r2SCAN+rVV10 gives amorphous 24.2Nb$_2$O$_5$·41HfO$_2$·34.8ZrO$_2$ (remark: a learned potential made the glass) a density of 6.30 g/cm³.
vdW-DF-cx predicts that IrTe$_2$ in P$\bar{1}$ has a density of 10.35 g/cm³, an energy above competing phases of 23 meV/atom and a states at Fermi level of 0.27 per eV per atom. Experiment gives IrTe2 (P-3m1) a density of 10.3 g/cm³ (X-ray density).